Calculations on MgZr2O5 (Cmcm, #63) with r2SCAN yield a cell volume of 431.4 Å³, a number of formula units Z of 4 and a volume per atom of 13.48 Å³.

Calculations on KBa3Hf2Nb2O12 (R-3m, #166) with r2SCAN+rVV10 yield a cell volume (hexagonal axes, Z = 3) of 829.8 Å³.

With r2SCAN, we obtain for ScLuIn2O6 (I-42m) a cell volume of 256.6 Å³, a number of atoms in the cell of 20 and a volume per atom of 12.83 Å³.

With r2SCAN, we obtain for Ti3RhIrIn3 (P-6) a cell volume of 141.0 Å³ and a number of atoms in the cell of 8.

Calculations on CaScNi2Ga2 (P-3m1, #164) with N12 yield a cell volume of 104.1 Å³ and a number of atoms in the cell of 6.

Calculations on BiSb3Te6 (R3m) with r2SCAN+D4 yield a cell volume (hexagonal axes, 30 atoms) of 1012 Å³.

With PET-OMat-S (machine-learned potential), we obtain for MoMn2B4 (Immm, #71) a cell volume (Z = 2) of 119.3 Å³.

Calculations on L12 TiAl3 with OFR2 yield a cell volume of 61.32 Å³, a number of atoms in the cell of 4 and a volume per atom of 15.33 Å³.

With r2SCAN, we obtain for Sc3Co2Ge3 (Cmcm) a cell volume of 527.0 Å³ and a number of formula units Z of 4.

Calculations on NiSnSb (F-43m, #216) with N12 yield a cell volume (Z = 4) of 243.2 Å³.

With r2SCAN, we obtain for PtNi3GeSi3 (Pm, #6) a cell volume of 104.6 Å³, a number of formula units Z of 1 and a volume per atom of 13.08 Å³.

Calculations on Ta4AsP3 (Cm, #8) with PBE yield a cell volume of 261.0 Å³, a number of atoms in the cell of 16 and a volume per atom of 16.31 Å³.

With r2SCAN, we obtain for MnAlP (Pnma, #62) a cell volume (Z = 4) of 157.6 Å³.

Calculations on Sn2NbO4 (P42/m) with r2SCAN yield a cell volume (Z = 4) of 455.8 Å³ and a volume per atom of 16.28 Å³.

Calculations on K6CdO4 (P63mc, #186) with r2SCAN yield a cell volume of 429.7 Å³, a number of formula units Z of 2 and a volume per atom of 19.53 Å³.

Calculations on K2TaNbO6 (Fm-3m, #225) with PBE yield a cell volume of 518.6 Å³ and a number of atoms in the cell of 40.

With r2SCAN, we obtain for Ti4GaB6 (Pmmm) a cell volume of 214.3 Å³, a number of formula units Z of 2 and a volume per atom of 9.740 Å³.

Calculations on Na2LiCu(CO3)(PO4) (P21/m, #11) with r2SCAN+U yield a cell volume (Z = 2) of 286.8 Å³.

With PET-OMat-S (machine-learned potential), we obtain for Ta5C2N3 (R-3m, #166) a cell volume (hexagonal axes, 30 atoms) of 331.5 Å³ and a volume per atom of 11.05 Å³.

With r2SCAN, we obtain for TaRu2 (Pnma, #62) a cell volume (Z = 4) of 180.2 Å³ and a volume per atom of 15.02 Å³.

Calculations on BaCr2F10 (Fmm2, #42) with PBE+U yield a cell volume of 877.8 Å³ and a number of atoms in the cell of 52.

With SevenNet-l3i5 (machine-learned potential), we obtain for MgMo4Ir5 (P4/mmm) a cell volume of 152.9 Å³, a number of formula units Z of 1 and a volume per atom of 15.29 Å³.

With PET-MAD-S 1.6+D3(BJ) (machine-learned potential), we obtain for chalcopyrite CuGaS2 a cell volume (Z = 4) of 293.3 Å³.

Calculations on Sn3Si5 (P3m1) with PBE yield a cell volume of 204.9 Å³ and a number of formula units Z of 1.